Within r2SCAN+U shifted to the HSE06 gap, CdCl<sub>6</sub>CrLi<sub>2</sub> (space group P1) is found to have a direct optical absorption onset E<sub>onset</sub> at 1 μm⁻¹ of 3.26 eV, a computed absorption onset relative to the band gap of 0.06 eV, a direct optical absorption onset E<sub>onset</sub> at 10 μm⁻¹ of 4.77 eV, a direct absorption coefficient at 589 nm of 0.00 per μm and a η<sub>max</sub> of an ideal 0.5 μm thick solar cell (direct transitions only) of 1.0 %.
La<sub>2</sub>Ti<sub>2</sub>O<sub>7</sub> (lanthanum dititanate) (space group C2/m) was studied in r2SCAN shifted to the HSE06 gap, where its direct optical absorption onset E<sub>onset</sub> at 1 μm⁻¹ equals 5.83 eV, its computed absorption onset relative to the band gap equals 0.06 eV, its direct optical absorption onset E<sub>onset</sub> at 10 μm⁻¹ equals 5.95 eV, its direct absorption coefficient at 589 nm equals 0.00 per μm and its η<sub>max</sub> of an ideal 0.5 μm thick solar cell (direct transitions only) equals 0.0 %.
Ac<sub>3</sub>O<sub>8</sub>Rb<sub>4</sub>Y (space group R-3m) was studied in r2SCAN shifted to the HSE06 gap + SOC, where its direct optical absorption onset E<sub>onset</sub> at 1 μm⁻¹ equals 4.46 eV, its computed absorption onset relative to the band gap equals 0.54 eV, its direct optical absorption onset E<sub>onset</sub> at 10 μm⁻¹ equals 5.20 eV, its direct absorption coefficient at 589 nm equals 0.00 per μm and its η<sub>max</sub> of an ideal 0.5 μm thick solar cell (direct transitions only) equals 0.0 %.
CoMn<sub>3</sub>O<sub>8</sub> (space group R-3m) was studied in r2SCAN+U+rVV10 shifted to the HSE06 gap, where its direct optical absorption onset E<sub>onset</sub> at 1 μm⁻¹ equals 2.76 eV, its computed absorption onset relative to the band gap equals 0.19 eV, its direct optical absorption onset E<sub>onset</sub> at 10 μm⁻¹ equals 3.21 eV, its direct absorption coefficient at 589 nm equals 0.00 per μm and its η<sub>max</sub> of an ideal 0.5 μm thick solar cell (direct transitions only) equals 6.8 %.
Within r2SCAN+rVV10 shifted to the HSE06 gap, AgCsSe<sub>2</sub>Zn (space group Cmme) is found to have a direct optical absorption onset E<sub>onset</sub> at 1 μm⁻¹ of 3.30 eV, a computed absorption onset relative to the band gap of 0.46 eV, a direct optical absorption onset E<sub>onset</sub> at 10 μm⁻¹ of 3.55 eV, a direct absorption coefficient at 589 nm of 0.00 per μm and a η<sub>max</sub> of an ideal 0.5 μm thick solar cell (direct transitions only) of 2.3 %.
Within r2SCAN+rVV10 shifted to the HSE06 gap, AgCsS<sub>3</sub>Th (space group Cmcm) is found to have a direct optical absorption onset E<sub>onset</sub> at 1 μm⁻¹ of 3.59 eV, a computed absorption onset relative to the band gap of 0.27 eV, a direct optical absorption onset E<sub>onset</sub> at 10 μm⁻¹ of 3.94 eV, a direct absorption coefficient at 589 nm of 0.00 per μm and a η<sub>max</sub> of an ideal 0.5 μm thick solar cell (direct transitions only) of 1.1 %.
NaSrInBr4 (space group Imma) was studied in r2SCAN+rVV10 shifted to the HSE06 gap, where its direct optical absorption onset E<sub>onset</sub> at 1 μm⁻¹ equals 3.82 eV, its computed absorption onset relative to the band gap equals 0.29 eV, its direct optical absorption onset E<sub>onset</sub> at 10 μm⁻¹ equals 3.87 eV, its direct absorption coefficient at 589 nm equals 0.00 per μm and its η<sub>max</sub> of an ideal 0.5 μm thick solar cell (direct transitions only) equals 0.2 %.
O<sub>6</sub>Si<sub>2</sub>Sn (space group C2/c) was studied in r2SCAN shifted to the HSE06 gap, where its direct optical absorption onset E<sub>onset</sub> at 1 μm⁻¹ equals 5.52 eV, its computed absorption onset relative to the band gap equals 0.27 eV, its direct optical absorption onset E<sub>onset</sub> at 10 μm⁻¹ equals 6.68 eV, its direct absorption coefficient at 589 nm equals 0.00 per μm and its η<sub>max</sub> of an ideal 0.5 μm thick solar cell (direct transitions only) equals 0.0 %.
F<sub>5</sub>RbSe (space group Pnma) was studied in r2SCAN shifted to the HSE06 gap, where its direct optical absorption onset E<sub>onset</sub> at 1 μm⁻¹ equals 6.41 eV, its computed absorption onset relative to the band gap equals 0.13 eV, its direct optical absorption onset E<sub>onset</sub> at 10 μm⁻¹ equals 6.87 eV, its direct absorption coefficient at 589 nm equals 0.00 per μm and its η<sub>max</sub> of an ideal 0.5 μm thick solar cell (direct transitions only) equals 0.0 %.
C<sub>2</sub>LiO<sub>6</sub>Rh (space group R-3) was studied in r2SCAN shifted to the HSE06 gap, where its direct optical absorption onset E<sub>onset</sub> at 1 μm⁻¹ equals 4.03 eV, its computed absorption onset relative to the band gap equals 0.11 eV, its direct optical absorption onset E<sub>onset</sub> at 10 μm⁻¹ equals 4.30 eV, its direct absorption coefficient at 589 nm equals 0.00 per μm and its η<sub>max</sub> of an ideal 0.5 μm thick solar cell (direct transitions only) equals 0.0 %.
Within r2SCAN shifted to the HSE06 gap, KNa<sub>2</sub>O<sub>4</sub>Ta (space group I-42m) is found to have a direct optical absorption onset E<sub>onset</sub> at 1 μm⁻¹ of 6.50 eV, a computed absorption onset relative to the band gap of 0.82 eV, a direct optical absorption onset E<sub>onset</sub> at 10 μm⁻¹ of 7.22 eV, a direct absorption coefficient at 589 nm of 0.00 per μm and a η<sub>max</sub> of an ideal 0.5 μm thick solar cell (direct transitions only) of 0.0 %.
Within r2SCAN shifted to the HSE06 gap + SOC, F<sub>3</sub>FrPb (space group R3c) is found to have a direct optical absorption onset E<sub>onset</sub> at 1 μm⁻¹ of 3.45 eV, a computed absorption onset relative to the band gap of 0.03 eV, a direct optical absorption onset E<sub>onset</sub> at 10 μm⁻¹ of 4.83 eV, a direct absorption coefficient at 589 nm of 0.00 per μm and a η<sub>max</sub> of an ideal 0.5 μm thick solar cell (direct transitions only) of 1.3 %.
CaNbO<sub>6</sub>U (space group P-31c) was studied in r2SCAN+U shifted to the HSE06 gap, where its direct optical absorption onset E<sub>onset</sub> at 1 μm⁻¹ equals 4.88 eV, its computed absorption onset relative to the band gap equals 1.52 eV, its direct optical absorption onset E<sub>onset</sub> at 10 μm⁻¹ equals 5.08 eV, its direct absorption coefficient at 589 nm equals 0.00 per μm and its η<sub>max</sub> of an ideal 0.5 μm thick solar cell (direct transitions only) equals 0.3 %.
Within r2SCAN shifted to the HSE06 gap, ClO<sub>2</sub>PbSb (space group Cmcm) is found to have a direct optical absorption onset E<sub>onset</sub> at 1 μm⁻¹ of 2.92 eV, a computed absorption onset relative to the band gap of 0.08 eV, a direct optical absorption onset E<sub>onset</sub> at 10 μm⁻¹ of 4.61 eV, a direct absorption coefficient at 589 nm of 0.00 per μm and a η<sub>max</sub> of an ideal 0.5 μm thick solar cell (direct transitions only) of 5.0 %.
Within r2SCAN+rVV10 shifted to the HSE06 gap, AcHTe (space group P-6m2) is found to have a direct optical absorption onset E<sub>onset</sub> at 1 μm⁻¹ of 2.97 eV, a computed absorption onset relative to the band gap of 0.21 eV, a direct optical absorption onset E<sub>onset</sub> at 10 μm⁻¹ of 3.41 eV, a direct absorption coefficient at 589 nm of 0.00 per μm and a η<sub>max</sub> of an ideal 0.5 μm thick solar cell (direct transitions only) of 4.5 %.
Within r2SCAN+rVV10 shifted to the HSE06 gap, BeN<sub>6</sub>O<sub>14</sub> (space group Fdd2) is found to have a direct optical absorption onset E<sub>onset</sub> at 1 μm⁻¹ of 3.19 eV, a computed absorption onset relative to the band gap of 0.02 eV, a direct optical absorption onset E<sub>onset</sub> at 10 μm⁻¹ of 3.22 eV, a direct absorption coefficient at 589 nm of 0.00 per μm and a η<sub>max</sub> of an ideal 0.5 μm thick solar cell (direct transitions only) of 2.5 %.
FeOF (iron oxyfluoride) (space group Pmn2<sub>1</sub>) was studied in r2SCAN+U shifted to the HSE06 gap, where its direct optical absorption onset E<sub>onset</sub> at 1 μm⁻¹ equals 4.01 eV, its computed absorption onset relative to the band gap equals 0.11 eV, its direct optical absorption onset E<sub>onset</sub> at 10 μm⁻¹ equals 4.08 eV, its direct absorption coefficient at 589 nm equals 0.00 per μm and its η<sub>max</sub> of an ideal 0.5 μm thick solar cell (direct transitions only) equals 0.0 %.
Within r2SCAN shifted to the HSE06 gap, Na3CeEr2S6 (space group C2/m) (remark: 4f levels left out) is found to have a direct optical absorption onset E<sub>onset</sub> at 1 μm⁻¹ of 3.11 eV, a computed absorption onset relative to the band gap of 0.15 eV, a direct optical absorption onset E<sub>onset</sub> at 10 μm⁻¹ of 5.55 eV, a direct absorption coefficient at 589 nm of 0.00 per μm and a η<sub>max</sub> of an ideal 0.5 μm thick solar cell (direct transitions only) of 2.7 %.
Within r2SCAN shifted to the HSE06 gap, PrScS3 (space group Pnma) (remark: 4f levels left out) is found to have a direct optical absorption onset E<sub>onset</sub> at 1 μm⁻¹ of 3.02 eV, a computed absorption onset relative to the band gap of 0.15 eV, a direct optical absorption onset E<sub>onset</sub> at 10 μm⁻¹ of 3.35 eV, a direct absorption coefficient at 589 nm of 0.00 per μm and a η<sub>max</sub> of an ideal 0.5 μm thick solar cell (direct transitions only) of 4.5 %.
Within r2SCAN shifted to the HSE06 gap, ScOF (scandium oxyfluoride) (space group Fddd) is found to have a direct optical absorption onset E<sub>onset</sub> at 1 μm⁻¹ of 6.76 eV, a computed absorption onset relative to the band gap of 0.10 eV, a direct optical absorption onset E<sub>onset</sub> at 10 μm⁻¹ of 6.97 eV, a direct absorption coefficient at 589 nm of 0.00 per μm and a η<sub>max</sub> of an ideal 0.5 μm thick solar cell (direct transitions only) of 0.0 %.
FLa<sub>3</sub>O<sub>8</sub>Si<sub>2</sub> (space group C2/c) was studied in r2SCAN shifted to the HSE06 gap, where its direct optical absorption onset E<sub>onset</sub> at 1 μm⁻¹ equals 6.81 eV, its computed absorption onset relative to the band gap equals 0.21 eV, its direct optical absorption onset E<sub>onset</sub> at 10 μm⁻¹ equals 7.12 eV, its direct absorption coefficient at 589 nm equals 0.00 per μm and its η<sub>max</sub> of an ideal 0.5 μm thick solar cell (direct transitions only) equals 0.0 %.
ClHg<sub>2</sub>O (space group C2/c) was studied in r2SCAN+rVV10 shifted to the HSE06 gap, where its direct optical absorption onset E<sub>onset</sub> at 1 μm⁻¹ equals 3.26 eV, its computed absorption onset relative to the band gap equals 0.37 eV, its direct optical absorption onset E<sub>onset</sub> at 10 μm⁻¹ equals 3.40 eV, its direct absorption coefficient at 589 nm equals 0.00 per μm and its η<sub>max</sub> of an ideal 0.5 μm thick solar cell (direct transitions only) equals 2.3 %.
C<sub>6</sub>H<sub>12</sub>N<sub>2</sub>O<sub>8</sub>S<sub>3</sub>Zn (space group P2<sub>1</sub>) was studied in r2SCAN+rVV10 shifted to the HSE06 gap, where its direct optical absorption onset E<sub>onset</sub> at 1 μm⁻¹ equals 4.11 eV, its computed absorption onset relative to the band gap equals 0.00 eV, its direct optical absorption onset E<sub>onset</sub> at 10 μm⁻¹ equals 4.16 eV, its direct absorption coefficient at 589 nm equals 0.00 per μm and its η<sub>max</sub> of an ideal 0.5 μm thick solar cell (direct transitions only) equals 0.0 %.
As<sub>2</sub>O<sub>8</sub>Ra<sub>3</sub> (space group R-3m) was studied in r2SCAN shifted to the HSE06 gap, where its direct optical absorption onset E<sub>onset</sub> at 1 μm⁻¹ equals 6.14 eV, its computed absorption onset relative to the band gap equals 0.36 eV, its direct optical absorption onset E<sub>onset</sub> at 10 μm⁻¹ equals 6.91 eV, its direct absorption coefficient at 589 nm equals 0.00 per μm and its η<sub>max</sub> of an ideal 0.5 μm thick solar cell (direct transitions only) equals 0.0 %.
C6H24I2N4O2 (space group P21/c) was studied in r2SCAN+rVV10 shifted to the HSE06 gap, where its direct optical absorption onset E<sub>onset</sub> at 1 μm⁻¹ equals 5.53 eV, its computed absorption onset relative to the band gap equals 0.05 eV, its direct optical absorption onset E<sub>onset</sub> at 10 μm⁻¹ equals 6.17 eV, its direct absorption coefficient at 589 nm equals 0.00 per μm and its η<sub>max</sub> of an ideal 0.5 μm thick solar cell (direct transitions only) equals 0.0 %.
Within r2SCAN+rVV10 shifted to the HSE06 gap, C22H22N4NiO4 (space group P-1) is found to have a direct optical absorption onset E<sub>onset</sub> at 1 μm⁻¹ of 3.00 eV, a computed absorption onset relative to the band gap of 0.04 eV, a direct optical absorption onset E<sub>onset</sub> at 10 μm⁻¹ of 4.71 eV, a direct absorption coefficient at 589 nm of 0.00 per μm and a η<sub>max</sub> of an ideal 0.5 μm thick solar cell (direct transitions only) of 3.2 %.
Na4Y3ScO8 (space group R-3m) was studied in r2SCAN shifted to the HSE06 gap, where its direct optical absorption onset E<sub>onset</sub> at 1 μm⁻¹ equals 6.21 eV, its computed absorption onset relative to the band gap equals 0.33 eV, its direct optical absorption onset E<sub>onset</sub> at 10 μm⁻¹ equals 6.40 eV, its direct absorption coefficient at 589 nm equals 0.00 per μm and its η<sub>max</sub> of an ideal 0.5 μm thick solar cell (direct transitions only) equals 0.0 %.
Within r2SCAN shifted to the HSE06 gap + SOC, GaI<sub>3</sub> (gallium triiodide) (space group P2<sub>1</sub>/c) is found to have a direct optical absorption onset E<sub>onset</sub> at 1 μm⁻¹ of 2.95 eV, a computed absorption onset relative to the band gap of 0.11 eV, a direct optical absorption onset E<sub>onset</sub> at 10 μm⁻¹ of 3.41 eV, a direct absorption coefficient at 589 nm of 0.00 per μm and a η<sub>max</sub> of an ideal 0.5 μm thick solar cell (direct transitions only) of 5.3 %.
B<sub>4</sub>BaO<sub>12</sub>Sb<sub>2</sub> (space group C2/c) was studied in r2SCAN shifted to the HSE06 gap, where its direct optical absorption onset E<sub>onset</sub> at 1 μm⁻¹ equals 5.87 eV, its computed absorption onset relative to the band gap equals 0.39 eV, its direct optical absorption onset E<sub>onset</sub> at 10 μm⁻¹ equals 6.34 eV, its direct absorption coefficient at 589 nm equals 0.00 per μm and its η<sub>max</sub> of an ideal 0.5 μm thick solar cell (direct transitions only) equals 0.0 %.
CeS2Cl5 (space group P1, #1) was studied in r2SCAN+rVV10 shifted to the HSE06 gap, where its direct optical absorption onset E<sub>onset</sub> at 1 μm⁻¹ equals 3.53 eV, its computed absorption onset relative to the band gap equals 0.35 eV, its direct optical absorption onset E<sub>onset</sub> at 10 μm⁻¹ equals 5.05 eV, its direct absorption coefficient at 589 nm equals 0.00 per μm and its η<sub>max</sub> of an ideal 0.5 μm thick solar cell (direct transitions only) equals 1.3 %.
BrFMn (space group P2<sub>1</sub>/m) was studied in r2SCAN+U+rVV10 shifted to the HSE06 gap, where its direct optical absorption onset E<sub>onset</sub> at 1 μm⁻¹ equals 5.11 eV, its computed absorption onset relative to the band gap equals 0.56 eV, its direct optical absorption onset E<sub>onset</sub> at 10 μm⁻¹ equals 5.68 eV, its direct absorption coefficient at 589 nm equals 0.00 per μm and its η<sub>max</sub> of an ideal 0.5 μm thick solar cell (direct transitions only) equals 0.0 %.
GeO<sub>28</sub>S<sub>8</sub>Sr<sub>2</sub> (space group P2<sub>1</sub>/c) was studied in r2SCAN shifted to the HSE06 gap, where its direct optical absorption onset E<sub>onset</sub> at 1 μm⁻¹ equals 6.55 eV, its computed absorption onset relative to the band gap equals 0.81 eV, its direct optical absorption onset E<sub>onset</sub> at 10 μm⁻¹ equals 7.97 eV, its direct absorption coefficient at 589 nm equals 0.00 per μm and its η<sub>max</sub> of an ideal 0.5 μm thick solar cell (direct transitions only) equals 0.0 %.